Calculated properties

Q: What does PBEsol+DMFT give for CoMgSb (space group F-43m)?
A: The Sommerfeld coefficient γ is 9.951 mJ/(mol K²).

Q: What does r2SCAN+rVV10 give for SbSe5Y7 (space group Cmcm)?
A: The energy above the convex hull is 0.0 meV per atom, the crystal binding energy relative to isolated atoms is 5.39 eV atom⁻¹, the N(EF) is 0.46 per eV per atom, the bare linear specific-heat coefficient γb is 14.2 mJ/(mol K²), the volumetric mass density is 5.81 g cm⁻³ and the formation energy per atom including spin-orbit coupling is -1.798 eV atom⁻¹.

Q: What does r²SCAN give for Mn8Nb3Ru (space group P3m1)?
A: The crystal binding energy relative to isolated atoms is 4.33 eV atom⁻¹, the N(EF) is 0.58 per eV per atom, the bare linear specific-heat coefficient γb is 16.4 mJ/(mol K²) and the volumetric mass density is 7.92 g cm⁻³.

Task: estimate the r2SCAN+rVV10 result for CeS6Sb2Tl3 (space group C2/m).
Answer: energy above the convex hull 31 meV per atom, crystal binding energy relative to isolated atoms 3.76 eV atom⁻¹, N(EF) 0.04 per eV per atom, bare linear specific-heat coefficient γb 1.1 mJ/(mol K²), volumetric mass density 6.24 g cm⁻³ and formation energy per atom including spin-orbit coupling -0.762 eV atom⁻¹

Task: estimate the r²SCAN result for Pd9Te2Zr (space group P4/mmm).
Answer: energy above the convex hull 79 meV per atom, crystal binding energy relative to isolated atoms 4.33 eV atom⁻¹, N(EF) 0.56 per eV per atom, bare linear specific-heat coefficient γb 15.8 mJ/(mol K²), volumetric mass density 10.84 g cm⁻³ and formation energy per atom including spin-orbit coupling -0.395 eV atom⁻¹

Q: What does PBEsol+DMFT give for AlFeGa4 (space group I4/mcm) (uniaxially strained by +3% along [110])?
A: The Sommerfeld coefficient γ is 16.518 mJ/(mol K²).

Task: estimate the r²SCAN result for GaO4Zn3 (space group I-42m).
Answer: energy above the convex hull 132 meV per atom, crystal binding energy relative to isolated atoms 3.89 eV atom⁻¹, N(EF) 0.10 per eV per atom, bare linear specific-heat coefficient γb 1.84 mJ/(mol K²) and volumetric mass density 5.65 g cm⁻³

Task: estimate the r²SCAN result for CuF2Sr2Te2 (space group P-4m2).
Answer: energy above the convex hull 55 meV per atom, crystal binding energy relative to isolated atoms 4.34 eV atom⁻¹, N(EF) 0.36 per eV per atom, bare linear specific-heat coefficient γb 5.88 mJ/(mol K²), volumetric mass density 5.44 g cm⁻³ and formation energy per atom including spin-orbit coupling -2.375 eV atom⁻¹

Q: What does r²SCAN give for RbSF5 (space group Pnma)?
A: The constant-volume heat capacity at 50 K is 52.5 J/(mol K), the constant-volume heat capacity at 100 K is 81.9 J/(mol K), the constant-volume heat capacity at 200 K is 121.8 J/(mol K), the constant-volume heat capacity at 298 K is 143.5 J/(mol K), the constant-volume heat capacity at 600 K is 165.2 J/(mol K) and the constant-volume heat capacity at 1000 K is 170.8 J/(mol K).

Q: What does r²SCAN give for Sc4Rh2Pt3 (space group C2/m)?
A: The energy above the convex hull is 86 meV per atom, the crystal binding energy relative to isolated atoms is 5.98 eV atom⁻¹, the N(EF) is 0.40 per eV per atom, the bare linear specific-heat coefficient γb is 8.46 mJ/(mol K²), the volumetric mass density is 10.62 g cm⁻³ and the formation energy per atom including spin-orbit coupling is -1.073 eV atom⁻¹.

Q: What does r²SCAN give for AgBa3In3 (space group C2/m)?
A: The energy above the convex hull is 66 meV per atom, the crystal binding energy relative to isolated atoms is 2.78 eV atom⁻¹, the N(EF) is 0.98 per eV per atom, the bare linear specific-heat coefficient γb is 16.10 mJ/(mol K²) and the volumetric mass density is 5.60 g cm⁻³.

Q: What does r²SCAN give for La5Si2Sn (space group I4/mcm)?
A: The energy above the convex hull is 0.0 meV per atom, the crystal binding energy relative to isolated atoms is 4.78 eV atom⁻¹, the N(EF) is 0.77 per eV per atom, the bare linear specific-heat coefficient γb is 14.56 mJ/(mol K²), the volumetric mass density is 5.93 g cm⁻³ and the formation energy per atom including spin-orbit coupling is -0.746 eV atom⁻¹.

Task: estimate the r²SCAN result for Mg3BN3 (space group P4/mmm).
Answer: constant-volume heat capacity at 50 K 7.7 J/(mol K), constant-volume heat capacity at 100 K 37.8 J/(mol K), constant-volume heat capacity at 200 K 93.1 J/(mol K), constant-volume heat capacity at 298 K 121.8 J/(mol K), constant-volume heat capacity at 600 K 154.0 J/(mol K) and constant-volume heat capacity at 1000 K 165.9 J/(mol K)

Q: What does r²SCAN give for AlCoMnV (space group P4mm)?
A: The energy above the convex hull is 127 meV per atom, the crystal binding energy relative to isolated atoms is 4.33 eV atom⁻¹, the N(EF) is 0.30 per eV per atom, the bare linear specific-heat coefficient γb is 2.84 mJ/(mol K²) and the volumetric mass density is 6.77 g cm⁻³.

Task: estimate the r²SCAN result for CrMn2InN (space group P4/mmm).
Answer: energy above the convex hull 52 meV per atom, crystal binding energy relative to isolated atoms 3.74 eV atom⁻¹, N(EF) 0.47 per eV per atom, bare linear specific-heat coefficient γb 5.50 mJ/(mol K²) and volumetric mass density 7.15 g cm⁻³

Task: estimate the r²SCAN result for MgZn2-type TbTc2.
Answer: energy above the convex hull 0.0 meV per atom, N(EF) 1.12 per eV per atom, bare linear specific-heat coefficient γb 7.89 mJ/(mol K²) and volumetric mass density 10.71 g cm⁻³